DFT results

Formula; Symmetry; Method; Result
Ca3SiO; Imma, orthorhombic; PBEsol+D3; "cell volume 398.7 Å³; number of formula units Z 4"
Na4BrCl3; Pm-3m, cubic; DFT (LDA); "cell volume 171.0 Å³; number of atoms in the cell 8"
Hf6ZrTi; P-6m2, hexagonal; DFT (r2SCAN); "cell volume 175.3 Å³; number of formula units Z 1"
FeOCl-type ScOCl; -; hybrid DFT (HSE06); "cell volume 124.7 Å³; number of formula units Z 2; volume per atom 20.78 Å³"
MgZnPt2O6; R3, rhombohedral; MACE-MPA-0+D3(BJ) (machine-learned potential); "cell volume (hexagonal axes) 321.2 Å³; number of formula units Z 3; volume per atom 10.71 Å³"
LaPtZn; P-6m2; WC; "cell volume 65.05 Å³; number of formula units Z 1; volume per atom 21.68 Å³"
K2Sn2S5; C2/c, monoclinic; DFT (PBEsol); cell volume (36 atoms) 943.2 Å³
Ca3Sc2Si3O12; Ia-3d, cubic; DFT (r2SCAN); "cell volume 1835 Å³; number of atoms in the cell 160; volume per atom 11.47 Å³"
SnGe; I-4m2, tetragonal; PET-MAD-S 1.6 (machine-learned potential); cell volume (12 atoms) 349.1 Å³
KP3O8; C2/m, monoclinic; hybrid DFT (HSE06); cell volume (24 atoms) 300.6 Å³
fcc Zr; -; DFT (PBE); cell volume (4 atoms) 92.77 Å³
Ti6Al2InN3; C2/m, monoclinic; hybrid DFT (HSE06); cell volume (Z = 2) 320.9 Å³
FeCo4Pt; Amm2, orthorhombic; PET-OMat-S (machine-learned potential); cell volume (Z = 2) 142.8 Å³
In4PAs3; Pmm2, orthorhombic; DFT (LDA); "cell volume 213.6 Å³; number of formula units Z 1"
Cd2AsI; R-3m, rhombohedral; PET-MAD-S 1.6 (machine-learned potential); "cell volume (hexagonal axes, Z = 3) 323.1 Å³; volume per atom 26.93 Å³"
Ba3Bi2Se6; C2/m, monoclinic; r²SCAN+rVV10; "cell volume 1445 Å³; number of formula units Z 4"
hexagonal La2O3; -; PET-MAD-S 1.6 (machine-learned potential); "cell volume 81.52 Å³; number of atoms in the cell 5"
Mg2BN2Cl; P-6m2; r²SCAN+rVV10; "cell volume 89.04 Å³; number of atoms in the cell 6"
TiTa2Mo; Immm, orthorhombic; EAM (force field); cell volume (8 atoms) 137.3 Å³
Ti2ON2; P1, triclinic; DFT (r2SCAN); "cell volume (Z = 8) 419.2 Å³; volume per atom 10.48 Å³"
ScCd2BiO6; R3, rhombohedral; SevenNet-0 (machine-learned potential); "cell volume (hexagonal axes, Z = 3) 405.2 Å³; volume per atom 13.51 Å³"
Hg5STe4; Imm2, orthorhombic; Stillinger-Weber (force field); "cell volume 634.4 Å³; number of atoms in the cell 20; volume per atom 31.72 Å³"
NaAlSe2; I-42d, tetragonal; N12; cell volume (Z = 4) 411.0 Å³
HgPbS2; P-4m2, tetragonal; hybrid DFT (HSE06); "cell volume 122.5 Å³; number of atoms in the cell 4; volume per atom 30.63 Å³"
HfRhPtSi; I-4m2, tetragonal; DFT (PBEsol); cell volume (Z = 2) 121.1 Å³
Pb2Cu4CdZnSe8; P-42m, tetragonal; DFT (r2SCAN); "cell volume 394.7 Å³; number of formula units Z 1"
Hf2TiRu; P4/mmm, tetragonal; MACE-MPA-0 (machine-learned potential); "cell volume 73.49 Å³; number of formula units Z 1"
Ag2LiCl2Br; P3m1, trigonal; DFT (PBEsol); "cell volume 120.5 Å³; number of atoms in the cell 6; volume per atom 20.08 Å³"
HfGe2F8; C2/m, monoclinic; r²SCAN+rVV10; "cell volume 329.3 Å³; number of formula units Z 2; volume per atom 14.97 Å³"
YbIrIn5; P4/mmm, tetragonal; DFT (r2SCAN); "cell volume 160.0 Å³; number of formula units Z 1; volume per atom 22.86 Å³"
Ag3HgAl2; P-6m2; DFT (r2SCAN); cell volume (6 atoms) 105.2 Å³
cotunnite HfO2; Pnma, orthorhombic; DFT (r2SCAN); "cell volume (12 atoms) 118.9 Å³; volume per atom 9.910 Å³"